Calculated properties

Y2S2Se in Immm by HSEsol => calculated electronic band gap 2.67 eV
ZrNbHg6 in Amm2 by DFT (PBEsol) => calculated electronic band gap 0.00 eV
potassium hexafluorotantalate (KTaF6) in P4_2/mcm by HSE06 hybrid DFT => calculated electronic band gap 8.63 eV
Fe3Co3Ni2 in P2/c, 2 + 2 superlattice by DFT-LDA => calculated electronic band gap 0.00 eV
BiCuZrS4 in Imma by r2SCAN meta-GGA => calculated electronic band gap 0.43 eV
Eu11Zn6Sb12 in C2/m by r²SCAN+rVV10 => calculated electronic band gap 0.00 eV
6H-SiC in P63mc by r²SCAN0 => calculated electronic band gap 3.94 eV; vs experiment: band gap = 3.03 eV (6H)
NaF in Pm-3m by HSE06 hybrid DFT => calculated electronic band gap 8.33 eV; vs experiment: NaF (NaCl structure, Fm-3m): band gap = 11.6 eV